DFT results

Formula & Space group & Theory & Result \\
\hline
Sb2Se2Te & R-3m & DFT-LDA & unit-cell volume (hexagonal axes, Z = 3) 402.7 Å³ \\
In3P2As & C222, no. 21 & GGA-PBE & unit-cell volume 654.5 Å³; number of atoms in the cell 24 \\